Compound & Space group & Method & Result \\
\hline
CrPd2Au6 & C2/m & r2SCAN & magnetic moment 0.0 μB per atom \\
hexagonal Pt$_2$InSb & P$\bar{6}$m2 & r2SCAN & shortest Pt–Pt distance 2.73 Å; minimum platinum–antimony bond distance d$_{min}$ 2.75 Å; minimum platinum–indium bond distance d$_{min}$ 2.76 Å \\